DFT results

At the r2SCAN level, tristrontium tungstate in C2/m shows an elastic constant C11 of 206 GPa, an elastic constant C12 of 49.4 GPa, an elastic constant C13 of 83.0 GPa, an elastic constant C22 of 182 GPa, an elastic constant C23 of 100 GPa and an elastic constant C33 of 194 GPa.

According to r2SCAN, RhIrGe4 in C2/c has an elastic constant C44 of 23.1 GPa, an elastic constant C55 of 23.0 GPa, an elastic constant C66 of 16.2 GPa, an elastic constant C15 of -2.0 GPa, an elastic constant C25 of 1.8 GPa and an elastic constant C35 of 0.3 GPa.

According to r2SCAN, neodymium arsenate in P2₁/c has an elastic constant C46 of -8.9 GPa.

According to r2SCAN+rVV10, C₇H₆N₄NiS₂ in P2₁/c has an elastic constant C11 of 66.2 GPa, an elastic constant C12 of 12.9 GPa, an elastic constant C13 of 3.6 GPa, an elastic constant C22 of 49.4 GPa, an elastic constant C23 of 7.5 GPa and an elastic constant C33 of 22.7 GPa.

According to r2SCAN+rVV10, C₉H₁₁AlO₂Se in P1̄ has an elastic constant C45 of 0.6 GPa, an elastic constant C46 of -2.2 GPa and an elastic constant C56 of -3.1 GPa.

At the r2SCAN+rVV10 level, CsSr₂Br₅ in Immm shows an elastic constant C44 of 11.3 GPa, an elastic constant C55 of 11.8 GPa and an elastic constant C66 of 6.6 GPa.

According to r2SCAN, Sc₆As₅P in C2/m has an elastic constant C46 of 16.8 GPa.

According to r2SCAN, Y₃HfP₄ in Cmmm has an elastic constant C11 of 196 GPa, an elastic constant C12 of 33.7 GPa, an elastic constant C13 of 82.3 GPa, an elastic constant C22 of 250 GPa, an elastic constant C23 of 32.4 GPa and an elastic constant C33 of 196 GPa.

According to r2SCAN, Ba₃Ca₂Ag₃ in Cmcm has an elastic constant C44 of 7.1 GPa, an elastic constant C55 of 14.7 GPa and an elastic constant C66 of 11.7 GPa.

At the r2SCAN+U level, NaCrF₄ in P2₁/c shows an elastic constant C46 of -1.1 GPa.

At the r2SCAN level, NbO(AsO₄) in P4/n shows an elastic constant C16 of 3.0 GPa.

At the r2SCAN level, CuGa3 in Immm shows an elastic constant C44 of 42.0 GPa, an elastic constant C55 of 37.7 GPa and an elastic constant C66 of 15.6 GPa.

At the r2SCAN+U level, spinel zinc manganite shows an elastic constant C11 of 307 GPa, an elastic constant C12 of 91.9 GPa, an elastic constant C13 of 113 GPa, an elastic constant C33 of 192 GPa, an elastic constant C44 of 67.4 GPa and an elastic constant C66 of 39.5 GPa.

At the r2SCAN level, CrMnB4 in P6/mmm shows an elastic constant C11 of 579 GPa, an elastic constant C12 of 124 GPa, an elastic constant C13 of 63.9 GPa, an elastic constant C33 of 319 GPa and an elastic constant C44 of 138 GPa.

At the r2SCAN+rVV10 level, C₆H₁₂CoN₈O₈ in P1̄ shows an elastic constant C45 of 4.4 GPa, an elastic constant C46 of 2.8 GPa and an elastic constant C56 of 0.8 GPa.

At the r2SCAN+U level, VO2 in P-1 shows an elastic constant C44 of 73.5 GPa, an elastic constant C55 of 92.8 GPa, an elastic constant C66 of 54.5 GPa, an elastic constant C14 of 10.9 GPa, an elastic constant C15 of -1.1 GPa and an elastic constant C16 of 30.0 GPa.